Calculated properties

Within r2SCAN, Sr8AgN4 (space group R-3m) is found to have an electron–phonon coupling constant times mean square phonon energy (r2SCAN, including any spin–orbit correction) of 55 meV² and a r2SCAN logarithmically averaged phonon energy ħω_log, with the spin-orbit coupling correction if any of 14.0 meV.